Calculated properties

| crystal | space group | case | functional | remark | volume [Å³ per atom] |
|---|---|---|---|---|---|
| monoclinic Bi₂AsSe₂ | C2/m, #12 | - | r2SCAN+rVV10 | - | 27.8 |
| orthorhombic IrCo₂GeSi₂ | Amm2, #38 | - | r²SCAN | doubtful | 12.2 |
| orthorhombic MoCr₃ | Cmcm, #63 | - | r²SCAN | - | 13.5 |
| monoclinic VMoSi₄ | C2/m, #12 | - | PET-OMAD-S (machine-learned potential) | - | 12.9 |
| orthorhombic La₃FeO₇ | Cmcm, #63 | - | r²SCAN | - | 13.9 |
| orthorhombic MgMn₃Rh₄ | Pmmm, #47 | - | r²SCAN | - | 14.1 |
| tetragonal Co₂PtPd | P4/mmm, #123 | +0.5% strain applied along the [001] axis | r²SCAN | - | 13.3 |
| Mg3Cd2ZnTe6 | P3m1 | - | r²SCAN | - | 33.3 |
| Ge3S4Te2 | P3m1 | -0.5% biaxial strain in the (0001) plane | rev-vdW-DF2 | - | 22.1 |
| orthorhombic Sc₆Fe₂Ge | Immm, #71 | - | r²SCAN | - | 20.0 |
| tetragonal Ca₂PdH₄ | I4/mmm, #139 | - | vdW-DF-cx | - | 12.0 |
| tetragonal ordered Fe₃Sn₀.₅Si₀.₅ | P4/mmm, #123 | - | GGA-PBEsol | - | 11.9 |